First-principles data

PBEsol + spin-orbit coupling run on Ta-Nb-Sn compound TaNb2Sn (P4_2/mmc, tetragonal) finished: plasma energy = 3.2 eV, root mean square Fermi speed = 0.24 ×10⁶ m/s, coupling weighted logarithmic mean phonon energy = 12 meV, coupling weighted root mean square phonon energy = 16 meV, lambda times mean square phonon energy = 330 meV², phonon energy below which half of lambda lies = 13 meV
r2SCAN run on YNi6Ge4 (P-6m2) finished: plasma energy = 3.1 eV, root mean square Fermi speed = 0.29 ×10⁶ m/s, coupling weighted logarithmic mean phonon energy = 16 meV, coupling weighted root mean square phonon energy = 20 meV, lambda times mean square phonon energy = 130 meV², phonon energy below which half of lambda lies = 18 meV